r²SCAN predicts that CaPd6In in P-6m2 has a reflectance (450 nm) of 53 %, a reflectance (550 nm) of 57 %, a reflectance (633 nm) of 62 % and a reflectance (650 nm) of 62 %.
r²SCAN gives W4TiC5 in Amm2 a formation energy of -0.19 eV per atom.
r²SCAN gives iron-57 Mössbauer spectra of FeSbTe in P21/c an isomer shift against α-iron (Fe) of 0.43 mm/s, a quadrupole splitting (Fe) of 0.70 mm/s, a field gradient Vzz (Fe) of 3.98 ×10²¹ V/m² and a field gradient's asymmetry (Fe) of 0.56.
PBEsol gives SrAg2Au2 in I4/mmm (remark: without LO-TO splitting) a highest zone-center phonon frequency of 148 cm⁻¹.